At the SOGGA level, a neutral missing palladium atom (site 1 of 4) in Cu$_2$Pd$_9$Zn (P4/mmm, tetragonal) (48-atom cell) shows a mean density of states in a window of roughly ±0.4 eV centred on E$_F$ of 0.944 states/eV per atom.
At the PBEsol level, Zr3Pt4Si4 (C2/m) (remark: doubtful: it relaxed to a cell whose proportions differ from the given one's by over 8%) shows a mean density of states in a window of roughly ±0.4 eV centred on E$_F$ of 0.343 states/eV per atom.
According to r²SCAN, molybdenum on the tantalum site in CGaTa$_2$ MAX phase (P6$_3$/mmc, hexagonal) (1 in 16) has a mean density of states in a window of roughly ±0.4 eV centred on E$_F$ of 0.345 states/eV per atom.
At the r²SCAN level, AlGe$_2$La$_2$ (P4/mbm, tetragonal) shows a mean density of states in a window of roughly ±0.4 eV centred on E$_F$ of 0.479 states/eV per atom.
According to SOGGA, AlGaMn (Amm2, orthorhombic) has a mean density of states in a window of roughly ±0.4 eV centred on E$_F$ of 0.563 states/eV per atom, a spin polarization P close to the Fermi level of 0.07 % and a maximum local spin moment of 1.392 μ_B.
According to rVV10, a neutral native selenium interstitial in Pt$_5$Se$_7$Te$_3$ (Cm, monoclinic) (45-atom cell) has a mean density of states in a window of roughly ±0.4 eV centred on E$_F$ of 0.354 states/eV per atom.
At the LDA level, Nb$_3$Ta$_3$Te$_2$ (R32, rhombohedral) (1 + 1 superlattice) shows a mean density of states in a window of roughly ±0.4 eV centred on E$_F$ of 0.541 states/eV per atom.
According to PBEsol, Co$_4$GeRu$_4$Si$_3$ (Pm, monoclinic) has a mean density of states in a window of roughly ±0.4 eV centred on E$_F$ of 0.978 states/eV per atom, a spin polarization P close to the Fermi level of -1.66 % and a maximum local spin moment of 0.113 μ_B.
According to r²SCAN, Cu$_8$GaSi$_2$ (Immm, orthorhombic) has a mean density of states in a window of roughly ±0.4 eV centred on E$_F$ of 0.257 states/eV per atom.
According to LDA, Hf2Ge (I4/mcm) has a mean density of states in a window of roughly ±0.4 eV centred on E$_F$ of 0.452 states/eV per atom.
According to rMS-RPBEl, Hg$_3$PbTe$_4$ (Amm2, orthorhombic) (Amm2 order) has a mean density of states in a window of roughly ±0.4 eV centred on E$_F$ of 0.228 states/eV per atom.
According to r²SCAN-L, sulfur on the oxygen site in InNi$_2$O$_4$ (I4$_1$/amd, tetragonal) (1 in 16) has a mean density of states in a window of roughly ±0.4 eV centred on E$_F$ of 0.334 states/eV per atom, a spin polarization P close to the Fermi level of 98.58 %, a total spin magnetic moment of the cell of 12 μ_B and a maximum local spin moment of 1.497 μ_B.
According to HISS, Mo substituting for W in Ti2WC2 (R3m) (14.3% Mo) has a mean density of states in a window of roughly ±0.4 eV centred on E$_F$ of 0.178 states/eV per atom.
According to optB88-vdW, Co2HfSi2 (I4/mmm) has a mean density of states in a window of roughly ±0.4 eV centred on E$_F$ of 0.555 states/eV per atom.
According to mBEEF, AsIr$_4$La$_2$P$_3$ (P$\bar{4}$m2, tetragonal) has a mean density of states in a window of roughly ±0.4 eV centred on E$_F$ of 0.480 states/eV per atom.
According to r²SCAN, BaFeP$_2$Pt (F222, orthorhombic) has a mean density of states in a window of roughly ±0.4 eV centred on E$_F$ of 0.530 states/eV per atom, a shear modulus (VRH average) of 37.26 GPa, an E$_{Hill}$ of 95.96 GPa, a highest zone-center phonon frequency of the computed cell of 377.1 cm^-1, a maximum local spin moment of 2.624 μ_B and a ν$_H$ of 0.287.
According to HSE06, Ag$_6$Au$_2$CuSn$_3$ (C2/m, monoclinic) has a mean density of states in a window of roughly ±0.4 eV centred on E$_F$ of 0.268 states/eV per atom and a highest zone-center phonon frequency of the computed cell of 150.3 cm^-1.
At the r²SCAN level, gallium on the boron site (site 1 of 3) in omega-B$_2$W (12.5% Ga) shows a mean density of states in a window of roughly ±0.4 eV centred on E$_F$ of 0.361 states/eV per atom.
At the LAK level, gallium on the indium site in CuInSn (F$\bar{4}$3m, cubic) (25% Ga) (remark: doubtful) shows a mean density of states in a window of roughly ±0.4 eV centred on E$_F$ of 0.327 states/eV per atom.
At the LDA level, HgSe (C2/m, monoclinic) shows a mean density of states in a window of roughly ±0.4 eV centred on E$_F$ of 0.359 states/eV per atom.
According to vdW-DF, Sb$_6$ScY$_5$ (C2/m, monoclinic) has a mean density of states in a window of roughly ±0.4 eV centred on E$_F$ of 0.159 states/eV per atom.
At the LDA level, AlNTi$_2$ MAX phase shows a mean density of states in a window of roughly ±0.4 eV centred on E$_F$ of 0.452 states/eV per atom.
At the PBEsol level, magnesium on the zirconium site in SZr (P4/nmm, tetragonal) (25% Mg) shows a mean density of states in a window of roughly ±0.4 eV centred on E$_F$ of 0.354 states/eV per atom.
According to PBEsol, CNNbZr (Pmma, orthorhombic) has a mean density of states in a window of roughly ±0.4 eV centred on E$_F$ of 0.300 states/eV per atom.